DFT results

K4PdP2S8 (P-1)
functional: r2SCAN + spin-orbit coupling
undoped Seebeck coefficient (best conducting, 900 K): -810 μV/K
undoped Seebeck coefficient (third, 900 K): 686 μV/K

tetragonal AgBa2O6Sb (I4/m), at 300 K
functional: DFT (r2SCAN)
median speed (heat carriers along the worst direction): 1.6 km/s
median lifetime (heat carriers along the worst direction): 3.9 ps

O1-NiO2 (P-3m1), interstitial Ni
functional: r2SCAN+rVV10 with HSE06 band edges
unpaired electrons (charge +4): 0.00
unpaired electrons (charge +2): 2
unpaired electrons (charge +1): 1

rhombohedral ClCsHRb (R3m)
functional: LC-ωPBE
lowest optical phonon at the zone centre (negative if imaginary): 48.98 cm⁻¹

rhombohedral AlB2O6Ti (R-3)
functional: r2SCAN+U
density: 3.68 g/cm³
energy above competing phases: -1 meV/atom

LiMg3Pb2 (Ibam)
functional: DFT (r2SCAN)
net moment: 0.00 μB per atom

monoclinic C13H12N2O2 (P21)
functional: r2SCAN+rVV10
energy above hull: 291 meV/atom
cohesive energy: 5.01 eV/atom
density: 1.45 g/cm³

CaMg2Ag4Zn (R-3m)
functional: DFT (r2SCAN)
quadrupole coupling size (Mg): 5.21 MHz
highest NQR line (Mg): 1.56 MHz
field gradient Vzz (Zn): 0.15 ×10²¹ V/m²
field gradient's asymmetry (Zn): 0.00
quadrupole coupling size (Zn): 0.453 MHz
highest NQR line (Zn): 0.136 MHz

Cu8Ag (I4/mmm)
functional: DFT (r2SCAN)
computed band gap: 0.00 eV

Y2SeS2 (Immm), (103) surface
functional: DFT (r2SCAN)
surface energy: 0.58 J/m²

orthorhombic O8Si2TiW (Pmm2), 2 + 2 superlattice
functional: DFT (r2SCAN)
mean distance from Ti to its 6 nearest neighbours: 1.990 Å

rhombohedral BBe2BrO3 (R-3c)
functional: DFT (r2SCAN)
hole mass (in the ab plane): 2.5 m_e
hole mass (along c): 3.8 m_e